Simulation summary

Formula & Space group & Theory & Modulus of rigidity [GPa] & Elastic modulus [GPa] \\
\hline
Hf₆C₅O & C2/m, monoclinic & r²SCAN & 191 & 455 \\